Computed values

crystal	space group	system	functional	remark	result
CoO6Pd3	Cmmm	-	r2SCAN+U	-	energy offset ΔE to the next same-spin valence band 0.43 eV
Bi6GeTe10	R-3m	-	r2SCAN+rVV10 shifted to the HSE06 gap	-	long-wavelength refractive index 5.18; high-frequency dielectric constant 26.8; refractive index at a wavelength of 589 nm 7.41; optical anisotropy Δn in the long-wavelength limit 0.240; optical birefringence at 589 nm 0.622; photon energy hν at the 1 per micron onset of direct absorption 1.08 eV
Cd2SnGeP4	I-4	-	r2SCAN	-	ordinary index of refraction no (E ⊥ c) 3.273; refractive index nc (E ∥ c) 3.312
MnO6ScW	P42nm	-	r2SCAN+U	-	volume 11.3 Å3/atom
CuIrRhS4	Imma	-	r2SCAN	-	S 3p orbital occupancy per atom 4.5; DOS-weighted average of E − EF over occupied S 3p states -4.15 eV
Be2Br8Pt	C2/m	-	r2SCAN+rVV10	-	VB1–VB2 splitting 0.05 eV
TaPtAl	F-43m	holes	HSE06 + spin-orbit coupling	-	thermoelectric power at 300 K and a carrier density of 1e+18 cm⁻³ 588 μV/K; thermoelectric power at 300 K and a carrier density of 1e+19 cm⁻³ 390 μV/K; thermoelectric power at 300 K and a carrier density of 1e+20 cm⁻³ 198 μV/K; thermoelectric power at 300 K and a carrier density of 1e+21 cm⁻³ 46 μV/K
Ba3F8Pb	I4/mmm	-	r2SCAN	-	energy above the convex hull 5 meV per atom; atomization energy per atom 5.10 eV per atom; mass density 5.57 g/cc; E_form (SOC) -3.740 eV per atom
InNi6Ta	P4/mmm	-	r2SCAN	-	formation energy -0.24 eV per atom
BrCl5Cs2Hf	I4mm	-	r2SCAN+rVV10	-	conduction-band effective mass parallel to the ab plane 2.7 m_e; electron effective mass along c 1.4 m_e
C4CoEu2Yb	C2/m	-	r2SCAN	-	Eu-site Vzz -9.07 ×10²¹ V/m²; asymmetry parameter of the electric field gradient at Eu 0.76; Eu NQCC (absolute value) 198 MHz; highest Eu NQR frequency 54.5 MHz; Co-site Vzz -12.5 ×10²¹ V/m²; asymmetry parameter of the electric field gradient at Co 0.55
sodium tripolyphosphate	C2/c	-	r2SCAN	-	me* at 3° from [101] 0.49 m_e; electron effective mass perpendicular to that direction 0.54 m_e
PbNpBr6	C2/m	-	r2SCAN+rVV10	-	energy above the convex hull 6 meV per atom; atomization energy per atom 3.50 eV per atom; mass density 5.41 g/cc; E_form (SOC) -1.330 eV per atom
perovskite O3RbU	-	-	r2SCAN+U	-	speed of sound (longitudinal) 5.70 km/s; speed of sound (transverse waves) 3.16 km/s; vm 3.52 km/s; Debye temperature θD 413 K; theoretical minimum κL 1.0 W m-1 K-1
BiCsMgTe3	P21/m	-	r2SCAN+rVV10	-	energy above the convex hull 13 meV per atom; atomization energy per atom 2.96 eV per atom; mass density 5.20 g/cc; E_form (SOC) -0.804 eV per atom
MnFe3Si4	R3	-	r2SCAN	-	formation energy -0.28 eV per atom
GeSi4Sn3	R3	neutral Sn-on-Ge antisite, 32-atom cell, from the pure elements	PBEsol	-	energy of formation -0.02 eV
Au4Nb5Pd	P4/mmm	-	r2SCAN	-	DOS at EF with SOC 0.74 per eV per atom
Ba4N4V	P-1	-	HSE06 + spin-orbit coupling	-	intrinsic electrical conductivity in the most conductive direction divided by the relaxation time at 300 K 0.0064 ×10¹⁸ per Ω m s; intrinsic electrical conductivity in the most conductive direction divided by the relaxation time at 600 K 0.54 ×10¹⁸ per Ω m s; intrinsic electrical conductivity in the most conductive direction divided by the relaxation time at 900 K 2.7 ×10¹⁸ per Ω m s; second-highest principal conductivity over scattering time at 300 K without doping 0.0019 ×10¹⁸ per Ω m s; second-highest principal conductivity over scattering time at 600 K without doping 0.15 ×10¹⁸ per Ω m s; second-highest principal conductivity over scattering time at 900 K without doping 0.79 ×10¹⁸ per Ω m s
AuCuGa2La	Imm2	-	r2SCAN	-	bare intraband plasma frequency ħω_p 4.98 eV; minimum Drude plasma frequency over polarization directions 4.65 eV; lowest bulk plasmon energy 12.72 eV; plasmonic figure of merit −ε′/ε″ at 633 nm 0.51; opaque-surface solar absorptance α_sol 36 %; visible light transmittance of a 10 nm film 29 %
Ba2O13Zr6	C2/m	-	r2SCAN	-	N(EF) 0.076 per eV per atom
amorphous Si67Ba33 oxide	-	-	r2SCAN+rVV10	a learned potential made the glass	cv (harmonic, 500 K) 0.604 kJ/(kg K); cv (harmonic, 600 K) 0.636 kJ/(kg K)
CGePbSi8Sn	P1	-	r2SCAN	-	electronic density of states near the Fermi level (within about 0.4 eV) 0.092 states/eV per atom; maximum phonon frequency at Γ (simulation cell) 688.8 cm^-1; mixing energy relative to SnPbGe2Si8 and SnPbC2Si8 in the P1 structure 20.65 meV per atom
Hf3GeC	Cmcm	-	r2SCAN	-	DOS at EF with SOC 0.46 per eV per atom